First-principles data

When Pd4AgAu (space group Cmmm) is calculated with r²SCAN, the field gradient Vzz (Ag) is -0.33 ×10²¹ V/m².
When W5NiIr6 (space group Immm) is calculated with r²SCAN, the volume is 14.5 Å³ per atom.
We ran r²SCAN on the (10-10) surface of ZrTa2 (space group P63/mmc) (4.8 Å film) and found that its density of states within about 0.2 eV of the Fermi level is 1.193 states/eV per atom.
We ran r2SCAN shifted to the HSE06 gap on La2YInO6 (space group P2_1/c) and found that its refractive index at 589 nm (nearly perpendicular to the ab plane) is 2.01, its refractive index at 589 nm (along b) is 2.05 and its refractive index at 589 nm (at 5° from a) is 2.06.
When CsCeCl4 (space group Cmcm) is calculated with HSE, the calculated least direct gap is 4.76 eV.
We ran HSE on LaYO2I2 (space group P4mm) and found that its calculated band gap is 4.41 eV.
When CaMnAl11 (space group C2/m) is calculated with r²SCAN, the volume is 17.0 Å³ per atom.
When YMnO3 (space group P21/c) is calculated with r2SCAN+U, the electron effective mass is 2.20 electron masses.